Simulation summary

hexagonal TiAl3C3 (P63/mmc)
functional: r²SCAN+DMFT at 600 K with a fixed double counting, paramagnetic
PM-state E_gap (DMFT): 0.0 eV
DMFT mass enhancement: 1.20
Sommerfeld parameter γ per f.u. in dynamical mean-field theory (DMFT): 3.8 mJ/(mol K²)
largest single-axis instantaneous local moment from dynamical mean-field theory: 1.52 μ_B
DMFT long-time local moment along one axis in the paramagnetic state, maximum over sites: 0.15 μ_B

BaNi2Ge2 (Pnma)
functional: r²SCAN
elastic constant C44: 25.0 GPa
elastic constant C55: 31.2 GPa
elastic constant C66: 33.6 GPa

YNi3Sn2 (P-62m)
functional: r²SCAN
shortest Ni–Sn bond length: 2.47 Å
shortest Y–Ni bond length: 3.00 Å

trigonal PdNi3In6(11-20) surface (P3m1), 8.8-Å-thick slab
functional: HSE
electron work function: 4.36 eV

zincblende gallium(III) arsenide, Ga antisite on the As site complexed with B substituting for Ga
functional: HSE
remark: B_Ga–Ga_As(-2) can rearrange into a lower defect; B_Ga–Ga_As can rearrange into a lower defect
pairing energy (EF at the CBM, energy cost of separating the pair): 0.40 eV

KLiZn3O4 (Cm)
functional: HSE
computed minimum direct energy gap: 3.287 eV

monoclinic BiScS2 (C2/c)
functional: r²SCAN+rVV10
Vzz at the Bi nucleus: 77.9 ×10²¹ V/m²
asymmetry parameter η of the Bi EFG tensor: 0.03
abs(CQ) for Bi: 795 MHz
highest pure quadrupole resonance frequency of bismuth: 132 MHz
Vzz at the Sc nucleus: -0.73 ×10²¹ V/m²
asymmetry parameter η of the Sc EFG tensor: 0.45

tetragonal CaCo2Si2 (I4/mmm), +1.2% isotropic strain within the (001) plane
functional: LDA
volume per atom: 14.4 Å³/atom

monoclinic C18H6F6N2O4 (P21/c), S substituting for F, atomic position 4e: 0.33, 0.02, 0.72
functional: r²SCAN+rVV10 with HSE06 band edges
remark: further charges may be stable
no. of unpaired electrons for defect charge 0: 1
no. of unpaired electrons for defect charge -1: 0.00

Mo2CoNi (Pmm2)
functional: AM05
remark: doubtful: it includes the strain energy of another functional's geometry
ΔEf: -0.04 eV per atom

tetragonal NbRh2Zn(100) surface (I4/mmm), 6.1-Å-thick slab
functional: r²SCAN
average nearest-neighbor distance ⟨dNN⟩: 2.634 Å
geometric slab thickness excluding atomic radii: 4.298 Å
minimum nearest-neighbour distance: 2.581 Å

wurtzite GaN (P63mc), In on Ga's site next to interstitial Ga
functional: r²SCAN
pairing energy (In_Ga^0 + Ga_i^3+ ⇌ (In_Ga-Ga_i)^3+, energy cost of separating the pair): 0.17 eV
pairing energy (In_Ga^0 + Ga_i^+ ⇌ (In_Ga-Ga_i)^+, energy cost of separating the pair): 0.15 eV

FeO (C2/c)
functional: r²SCAN+U
computed smallest valence-to-conduction band separation at the same k-point: 1.69 eV

YZr4O9 (P1)
functional: r²SCAN shifted to the HSE06 gap
computed absorption edge offset above Eg: 0.13 eV
lowest photon energy with direct absorption coefficient α_dir ≥ 10 μm⁻¹: 1.26 eV
direct absorption coefficient at 589 nm: 12 per μm
ideal PCE at 0.5 μm absorber thickness (direct transitions only): 27.0 %

tetragonal Cd2NiF6 (P42/mnm)
functional: HSE
largest unsigned sphere-projected magnetic moment among nickel sites: 1.77 μ_B

Pt6GaSn (P4/mmm)
functional: r²SCAN
N(EF) including spin-orbit coupling: 0.43 per eV per atom

monoclinic Ba3LaCuAs4 (P21/c)
functional: r²SCAN
volume per atom: 31.8 Å³/atom

tetragonal CaMg2Ge (P4/nmm)
functional: r²SCAN
g(EF): 0.14 per eV per atom

orthorhombic InGaAl2N4 (Pmm2)
functional: MS1
ΔEf: -0.80 eV per atom

monoclinic Ca2ScTaO6 (P21/m)
functional: r²SCAN
Pugh's ductility index (B/G): 1.72
longitudinal wave speed cL: 7.35 km s⁻¹
speed of sound (transverse waves): 4.21 km s⁻¹
vm: 4.67 km s⁻¹
Debye temperature (ΘD): 604 K
lower limit of lattice thermal conductivity: 1.7 W/m-K

Hf2PdSi2 (Immm)
functional: PET-OMat-S (machine-learned potential)
volume per atom: 16.7 Å³/atom

TmAgSe2 (P212121), F on Se's site, site 4a at 0.23 0.58 0.73, in the growth that favours it most
functional: r²SCAN with HSE06 band edges
formation energy (charge +1, Fermi level at VBM): 0.79 eV
formation energy (charge 0, Fermi level at VBM): 2.65 eV
formation energy (charge -1, Fermi level at VBM): 3.92 eV

Ag2Mo2O7 (P-1), holes
functional: r²SCAN with spin–orbit coupling
absolute Seebeck coefficient S(T = 300 K) at doping level N = 1e+18 cm⁻³: 662 uV/K
absolute Seebeck coefficient S(T = 300 K) at doping level N = 1e+19 cm⁻³: 464 uV/K
absolute Seebeck coefficient S(T = 300 K) at doping level N = 1e+20 cm⁻³: 270 uV/K
absolute Seebeck coefficient S(T = 300 K) at doping level N = 1e+21 cm⁻³: 104 uV/K

orthorhombic BeTiSe3 (Cmcm)
functional: r²SCAN+rVV10
net magnetic moment μ: 0.00 Bohr magnetons per atom